Simulation summary

With r²SCAN, we obtain for trigonal RbInW$_{2}$O$_{8}$ (P$\bar{3}$m1) (remark: has imaginary modes; without LO-TO splitting) a maximum zone-center phonon frequency (no LO-TO splitting) of 1018 cm-1. Calculations on orthorhombic CaCoSnO$_{4}$ (Imma) with r2SCAN+U (remark: without LO-TO splitting) yield a maximum zone-center phonon frequency (no LO-TO splitting) of 650 cm-1. With HSE, we obtain for orthorhombic PtSi (Pnma) (remark: without LO-TO splitting) a maximum zone-center phonon frequency (no LO-TO splitting) of 415 cm-1. With PET-OMat-S+D3(BJ) (machine-learned potential), we obtain for trigonal MgBe$_{7}$S$_{5}$Se$_{3}$ (P3m1) (remark: without LO-TO splitting) a maximum zone-center phonon frequency (no LO-TO splitting) of 653 cm-1. With GGA-PBEsol, we obtain for trigonal MgZn$_{2}$S$_{3}$ (P3m1) (at 2 GPa) (remark: without LO-TO splitting) a maximum zone-center phonon frequency (no LO-TO splitting) of 394 cm-1. Calculations on trigonal CsZnIrCl$_{6}$ (P312) with GGA-PBEsol (remark: without LO-TO splitting) yield a maximum zone-center phonon frequency (no LO-TO splitting) of 335 cm-1. With r2SCAN+rVV10, we obtain for Mn2NbS6 (C2/m) (remark: has imaginary modes; without LO-TO splitting) a maximum zone-center phonon frequency (no LO-TO splitting) of 394 cm-1. With GGA-PBEsol, we obtain for hexagonal MoAu$_{3}$ (P6$_{3}$/mmc) (remark: without LO-TO splitting) a maximum zone-center phonon frequency (no LO-TO splitting) of 200 cm-1.